Calculated properties

We ran GGA-PBEsol on MnFe4Co2Pd intermetallic [I4/mmm] and found that its volume of the unit cell (Z = 2) is 188.3 Å³. We ran r²SCAN on AgNO3 [Ama2] and found that its volume of the unit cell is 264.0 Å³, its number of atoms in the cell is 20 and its volume per atom is 13.20 Å³. We ran r2SCAN+rVV10 on K2UZrS6 [P21/c] and found that its volume of the unit cell (20 atoms) is 503.4 Å³ and its volume per atom is 25.17 Å³. We ran MACE-MPA-0 (machine-learned potential) on CuAl3 intermetallic [Pm-3m] and found that its volume of the unit cell (Z = 1) is 59.95 Å³ and its volume per atom is 14.99 Å³. When Cu4AgSn intermetallic [C2] is calculated with HSE, the volume of the unit cell (Z = 2) is 175.5 Å³ and the volume per atom is 14.62 Å³. We ran PBE+D3(BJ) on MoSSe [P63mc] and found that its volume of the unit cell (Z = 2) is 110.3 Å³ and its volume per atom is 18.38 Å³. We ran r2SCAN+U on Ni34Mn3O40 (nickel manganese oxide) [I4/mmm] and found that its volume of the unit cell is 1454 Å³ and its number of atoms in the cell is 154. We ran GGA-PBEsol on UAuC2 (uranium gold carbide) [P4/nmm] and found that its volume of the unit cell is 113.4 Å³, its number of formula units Z is 2 and its volume per atom is 14.18 Å³. We ran PW91 on HfCo4Al8 [I4/mmm] and found that its volume of the unit cell is 358.6 Å³ and its number of formula units Z is 2. When CaIr2Si2 (calcium iridium silicide) [I4/mmm] is calculated with r²SCAN, the volume of the unit cell is 166.6 Å³ and the number of atoms in the cell is 10. We ran optB88-vdW on KNaCu2Se2 [P-3m1] and found that its volume of the unit cell is 132.5 Å³ and its number of formula units Z is 1. When GeP3 [R-3m] is calculated with GGA-PBE, the volume of the unit cell (hexagonal axes, 24 atoms) is 439.4 Å³. When Heusler ScNi2Sn is calculated with optB86b-vdW, the volume of the unit cell (16 atoms) is 240.6 Å³. We ran HSE on Ca2LaSe3 [C2/m] and found that its volume of the unit cell is 321.3 Å³ and its number of atoms in the cell is 12. When Zr2SiGeO8 [I-4m2] is calculated with rVV10, the volume of the unit cell (24 atoms) is 282.0 Å³ and the volume per atom is 11.75 Å³. When Na2ZnSnSSe3 [Cm] is calculated with GGA-PBEsol, the volume of the unit cell is 396.3 Å³ and the number of formula units Z is 2. When RbLuSn2O6 (rubidium lutetium tin oxide) [C2/m] is calculated with r²SCAN, the volume of the unit cell is 635.2 Å³ and the number of formula units Z is 4. We ran GGA-PBE on rock-salt ScN and found that its volume of the unit cell is 91.81 Å³ and its number of formula units Z is 4. We ran r2SCAN+U on Cs2WF7 [Pnma] and found that its volume of the unit cell is 812.0 Å³ and its number of atoms in the cell is 40. When K3AuBr2 (potassium gold bromide) [Immm] is calculated with r²SCAN, the volume of the unit cell is 438.0 Å³ and the number of formula units Z is 2. We ran r2SCAN+U on Sr2NiCoO6 (strontium nickel cobalt oxide) [P-3m1] and found that its volume of the unit cell (Z = 1) is 118.8 Å³. When SnSi2Ge3 [P3m1] is calculated with GGA-PBE, the volume of the unit cell is 146.5 Å³ and the number of formula units Z is 1. We ran r²SCAN on Ca3Au4In2Ga2 intermetallic [P-3m1] and found that its volume of the unit cell is 250.7 Å³ and its number of atoms in the cell is 11. We ran r2SCAN+rVV10 on Hg2TiO4 (mercury titanium oxide) [Fddd] and found that its volume of the unit cell is 845.6 Å³ and its number of formula units Z is 8. We ran GGA-PBE on HfAu intermetallic [Pm-3m] and found that its volume of the unit cell (2 atoms) is 39.21 Å³ and its volume per atom is 19.60 Å³. When Sr2ZnO2Br2 [C2/m] is calculated with rVV10, the volume of the unit cell is 313.3 Å³ and the number of formula units Z is 2. When Nb4Co intermetallic [I4/m] is calculated with HSE, the volume of the unit cell is 163.3 Å³ and the number of formula units Z is 2. When InAl2P2As [I-4m2] is calculated with r2SCAN+D4, the volume of the unit cell (12 atoms) is 272.2 Å³ and the volume per atom is 22.68 Å³. We ran PBE+D3(BJ) on Ca4CI4 [I4/mmm] and found that its volume of the unit cell is 512.1 Å³ and its number of formula units Z is 2. When MgSbBr6 [R-3m] is calculated with r2SCAN+rVV10, the volume of the unit cell (hexagonal axes, 24 atoms) is 941.0 Å³. When Co4PtAl5 [P4/mmm] is calculated with r²SCAN, the volume of the unit cell (10 atoms) is 120.5 Å³. When K3Ag intermetallic [Pm-3m] is calculated with GGA-PBE, the volume of the unit cell is 193.7 Å³, the number of formula units Z is 1 and the volume per atom is 48.43 Å³.